| compound | space group | method | result |
|---|---|---|---|
| BaCaF2Cl2 | R-3m | GGA-PBE | electron effective mass m* 1.01 mₑ |
| tetragonal RbAgTe | P4/nmm | HSE | computed bandgap energy 1.7 eV |
| rhombohedral BaSrS2 | R-3m | DD-r²SCANH with spin-orbit coupling | DD-r²SCANH direct–fundamental gap difference E_g,dir − E_g 0.32 eV |
| trigonal AuCuSn2 | P-3m1 | GGA-PBE | formation energy per atom -0.1 eV/atom |